Computed values

1T-VS2 (P-3m1) by r²SCAN+rVV10 -> volume of the unit cell 52.80 Å³, number of atoms in the cell 3
Pd$_4$AuCuSn$_4$ (Pm) by PET-OMat-S (machine-learned potential) -> volume of the unit cell (10 atoms) 195.6 Å³, volume per atom 19.56 Å³
Mn$_4$NCl$_5$ (P31m) by r²SCAN+U -> volume of the unit cell (10 atoms) 213.9 Å³, volume per atom 21.39 Å³
IrCu$_4$Al$_5$ (C2/m) by DFT (PBEsol) -> volume of the unit cell 278.7 Å³, number of atoms in the cell 20
NiIr$_4$CuGa$_2$ (P4/mmm) by r2SCAN meta-GGA -> volume of the unit cell 106.1 Å³, number of formula units Z 1
Cs$_4$Ni$_2$Co$_2$O$_9$ (P-3m1) by r2SCAN meta-GGA -> volume of the unit cell 359.7 Å³, number of atoms in the cell 17
MnNi$_5$P (P4/mmm) by r2SCAN meta-GGA -> volume of the unit cell (7 atoms) 79.52 Å³
TiMnIrRu (F-43m) by DFT (PBEsol) -> volume of the unit cell (16 atoms) 220.6 Å³
Cu$_2$GeS$_2$Se (Imm2) by HSE06 hybrid DFT -> volume of the unit cell 236.4 Å³, number of formula units Z 2
LiIn2SbO6 (R3) by r2SCAN meta-GGA -> volume of the unit cell (hexagonal axes) 355.8 Å³, number of formula units Z 3
ordered In$_{0.5}$Al$_{0.5}$P$_{0.5}$As$_{0.5}$ (Cm) by PET-OMAD-S (machine-learned potential) -> volume of the unit cell (8 atoms) 192.6 Å³, volume per atom 24.07 Å³
Cs2AuCdI (P4/nmm) by DFT (PBEsol) -> volume of the unit cell (10 atoms) 448.7 Å³